We ran AM05 on Sn3Ge3Se2S2Te2 (Cm) (remark: doubtful: it includes the strain energy of another functional's geometry) and found that its energy of mixing from Sn3Ge3Se4Te2 and Sn3Ge3S4Te2 in the Cm structure is -1.023 meV/atom.